First-principles data

[r²SCAN+rVV10] Zn3Al2Sn3As8 (I-43m): total magnetic moment per formula unit = 0.00 μB